DFT results

La2MnO4 in I4/mmm / MACE-MPA-0 (machine-learned potential) (remark: doubtful: it relaxed to a cell whose proportions differ from the given one's by over 8%) / conventional cell volume (Z = 2): 213.9 Å³
ScAlRhTa3O6F12 in P-1 / r2SCAN+rVV10 / conventional cell volume (24 atoms): 364.8 Å³
ZrI4 in P2/c / PBE+D3(BJ) / conventional cell volume (10 atoms): 397.8 Å³ / volume per atom: 39.78 Å³
sulvanite-type Cu3TaTe4 / r2SCAN meta-GGA / conventional cell volume (8 atoms): 211.7 Å³
MgZn2-type ScFe2 / DFT (PBE) / conventional cell volume (12 atoms): 168.2 Å³
Cu3HfTa3O11 in Cc / r2SCAN+U / conventional cell volume: 857.5 Å³ / number of atoms in the cell: 72
Na2TiSe3 in Imm2 / DFT (PBEsol) / conventional cell volume (Z = 2): 358.0 Å³
wurtzite SiGe / DFT-LDA / conventional cell volume: 83.63 Å³ / number of formula units Z: 2